First-principles data

| Compound | Space group | Case | Theory | Remark | Result |
|---|---|---|---|---|---|
| AuTi4C3 | No. 194 | - | r2SCAN | - | Fermi-level density of states g(EF) in the presence of SOC 0.36 per eV per atom |
| Sn4Ir3NiLa2 | No. 115 | - | r2SCAN | - | nearest-neighbour Ir–Sn distance 2.60 Å; nearest-neighbour Ni–Sn distance 2.62 Å; nearest-neighbour La–Ir distance 3.43 Å |
| Bi2GeO5 (100) covered by Bi2SiO5 (100), fit 3 | - | - | r2SCAN+rVV10 | - | ideal work of separation (W_sep) 1.36 J/m²; minimum distance across the interface d_min 2.25 Å; interface dipole barrier 0.264 eV |
| Al(111) on KBr(001) (rock salt structure) | - | - | r2SCAN+rVV10 with HSE06 band edges | - | n-type Schottky barrier height 2.33 eV |
| SnLiN | No. 186 | - | r2SCAN+rVV10 | - | calculated density 5.17 g/cm³; formation energy with respect to competing phases 60 meV per atom; cohesive energy per atom 3.60 eV per atom |
| FeWSi | No. 62 | - | r2SCAN | - | formation energy -0.17 eV per atom |
| RuK4O4 | No. 87 | - | r2SCAN shifted to the HSE06 gap | - | calculated absorption onset energy minus bandgap 0.01 eV; energy at which direct absorption first reaches 10 per micrometre 3.19 eV; direct-transition absorption coefficient α(589 nm) 0.00 per μm; maximum theoretical PV efficiency for a 0.5-micrometer-thick absorber (direct absorption only) 5.8 % |
| SnAl4Se7 | No. 7 | point defect Fe_Al, 2a position with (x, y, z) = (0.5, 0.07, 0.0) | r2SCAN+rVV10 with HSE06 band edges | further charges may be stable | ZPL position for electron capture by a center of charge 0 1.83 eV; lattice relaxation energy for electron capture by the 0 charge state 0.35 eV; average vibrational quantum for electron capture by a centre of charge 0 32 meV; lower bound on the HR factor for electron capture at charge 0 11.2; classical barrier for electron capture by multiphonon emission at a center of charge 0 1.54 eV; luminescence peak if a centre of charge 0 captures an electron radiatively 1.48 eV |
| UGa2Cl6 | No. 14 | - | r2SCAN+U | - | convex hull distance ΔE_hull 131 meV per atom; calculated density 3.48 g/cm³ |
| AlNi3Mn2S8 | No. 166 | - | PET-OMat-S (machine-learned potential) | - | C44 30.51 GPa; Poisson's ratio νH in the Hill approximation 0.228; aggregate compressional wave velocity VP 5.048 km/s; vt (polycrystal) 2.998 km/s; Debye temperature from elastic constants 388.1 K |
| Ba2LaTaO6 | C2/m | - | TM | - | calculated VBM–CBM gap 3.63 eV |
| CsRbCu4Cl4I2 | Pm | - | PET-MAD-S 1.6 (machine-learned potential) | - | cell volume per atom 28.1 Å3/atom |
| FeN4 | P-1 | -3% biaxial strain in the (001) plane, other dimensions held | PBEsol | - | lowest zone-centre optic mode frequency (negative when imaginary) 382.8 cm-1 |
| Zn6HfSc2 | No. 191 | - | r2SCAN | - | calculated VBM–CBM gap 0.00 eV |
| Pt3Rh3Ti2 | No. 47 | - | r2SCAN | - | shear modulus G 145 GPa; Young's modulus of elasticity 368 GPa; Poisson's ratio 0.26; calculated density 14.2 g/cm³; inverse volume compressibility 260 GPa; universal elastic anisotropy (AU) 0.29 |
| Y2BaGeN4 | No. 63 | - | r2SCAN | - | one-dimensional rms displacement of Ba atoms at 298 K 0.083 Å; one-dimensional rms displacement of Y atoms at 298 K 0.061 Å; one-dimensional rms displacement of Ge atoms at 298 K 0.058 Å; one-dimensional rms displacement of N atoms at 298 K 0.077 Å |